r2SCAN meta-GGA run on orthorhombic Sc-Hf-Co compound ScHf5Co6 (space group Cmmm) finished: Bader partial charge averaged over Sc sites = 1.49 e, Bader partial charge averaged over Hf sites = 1.37 e, Bader partial charge averaged over Co sites = -1.39 e
r2SCAN+rVV10 shifted to the HSE06 gap run on FrK2Ag3P2 (space group R-3m) finished: calculated optical absorption onset relative to E_g = 0.04 eV, direct optical absorption onset E_onset at 10 μm⁻¹ = 2.26 eV, α_dir(589 nm) = 5.9 per μm, photovoltaic efficiency limit of a 0.5 μm film from direct optical transitions = 28.8 %
r2SCAN+U run on orthorhombic BaRuF5 (barium ruthenium fluoride) (space group P212121) finished: G-modulus = 19 GPa, Young's modulus = 52 GPa
r2SCAN+U run on monoclinic CaPuGe2O7 (space group C2) finished: NN Ge–O separation = 1.74 Å, NN Pu–O separation = 2.23 Å, NN Ca–O separation = 2.32 Å
r2SCAN meta-GGA run on rhombohedral Hf-Fe-Be compound Hf2Fe2Be15 (space group R-3m) finished: maximum magnetic moment on an individual atom = 1.66 μB, saturation magnetic polarisation J_s = 0.00 T, magnitude of the spin polarisation of the Fermi-level density of states = 0.00 %, energy by which FM order is favored over the best competing order = -10 meV per magnetic atom
r2SCAN meta-GGA run on tetragonal Ti2VWN2 (titanium vanadium tungsten nitride) (space group P4mm) finished: electronic DOS in a window of about ±0.2 eV centered on the Fermi energy = 0.603 states/eV per atom, Drude ħω_p (rms average over x, y and z) = 4.421 eV, ħω_p,ab = 5.263 eV, ω_p ∥ c = 1.797 eV, direction-averaged ρλ = 10.38 10⁻¹⁶ Ω m², ab-plane ρ × λ = 7.635 10⁻¹⁶ Ω m²
HSE06 hybrid DFT run on monoclinic LiV4S8 (lithium vanadium sulfide) (space group C2/m) finished: calculated smallest valence-to-conduction band separation at the same k-point = 0.47 eV
r2SCAN+rVV10 run on CsO(011)/hexagonal MoTe2(0001) interface finished: work of separation = 0.296 J m-2, shortest interatomic distance across the interface = 3.77 Å, interfacial dipole energy = -2.41 eV